Computed values

tetragonal Ag6AuSb (P4/mmm, tetragonal) by r²SCAN → distance between nearest silver atoms 2.85 Å, shortest Ag–Au distance 2.93 Å, shortest Ag–Sb distance 2.93 Å
tetragonal Sr2YMg (P4mm, tetragonal) by r²SCAN → shortest Y–Mg distance 3.28 Å, shortest Sr–Mg distance 3.64 Å, shortest Sr–Y distance 3.90 Å